Calculated properties

AuTi3 in Pm-3n (at the lattice parameters of Zr3Au) was studied in PBEsol+DMFT, where its γ equals 18.488 mJ/(mol K²).
Within PBEsol+DMFT, ordered Hf0.5Ti0.5S0.5SeTe0.5 in Pm (+6.75% [001]/[010] shear strain) (remark: doubtful: the cells may differ in a second way, such as a distortion that only some of them made, so their differences needn't come from the stated change) is found to have a γ of 0.564 mJ/(mol K²).
Within PBEsol+DMFT, Fe6Mn in C2/m (under uniaxial strain of +2% in the [010] direction) (remark: not the ground state) is found to have a γ of 54.768 mJ/(mol K²).
BaHfNbO6Pb in F-43m was studied in PBEsol+DMFT, where its γ equals 12.82 mJ/(mol K²).
Within PBEsol+DMFT, A15 IrV3 is found to have a γ of 8.108 mJ/(mol K²).
Within PBEsol+DMFT, Co2Fe3Mn3Ni2 in P4mm is found to have a γ of 120.9 mJ/(mol K²).
Fe3B in I-42m (+3% biaxial strain in the (001) plane) was studied in PBEsol+DMFT, where its γ equals 56.40 mJ/(mol K²).
Within PBEsol+DMFT, ordered W0.5Mo0.5Pt2 in P4/mmm is found to have a γ of 4.602 mJ/(mol K²).